Simulation summary

* Pm$_{3}$SnSe$_{2}$ (promethium tin selenide) (Immm, No. 71): PBEsol, harmonic, at constant volume constant-volume heat capacity at 298 K (PBEsol, harmonic approximation) 145.2 J/(mol K)
* LiCo$_{2}$Ge (lithium cobalt germanide) (Fm$\bar{3}$m, No. 225): PBEsol, harmonic, at constant volume constant-volume heat capacity at 298 K (PBEsol, harmonic approximation) 84.4 J/(mol K)